Computed values

Zn2TeSe in R3m, Cl on the Se site by a hydrogen-like model (on r²SCAN's band mass) (remark: a hydrogen-like estimate) => HSE06 depth of the defect's deepest level from the nearer band edge 0.02 eV, ionisation energy of the Cl donor (E_CBM − ED) from HSE06 0.02 eV